Computed values

WNi₄ on a GaN(0001) substrate by DFT-r2SCAN → interfacial energy 2.37 J/m2
RaScAtO6 in P312 by DFT-r2SCAN → electron effective mass m* 0.71 m_e
Ca₂BaSb₂ in P-3m1, at T = 300 K by r2SCAN+rVV10 → phonon thermal conductivity 3.4 W/(m K), isotopically pure κ_ph 3.4 W/(m K), lattice thermal conductivity at a grain size of 100 nm 2.3 W/(m K), phonon thermal diffusivity 3.3 mm²/s, isochoric heat capacity per unit volume 1.04 MJ/(m³ K), mode-heat-capacity-weighted average anharmonic linewidth as a percentage of frequency 1.2
Au₂Pd₂Ca₇ in Imm2 by DFT-r2SCAN → bulk elastic modulus 40 GPa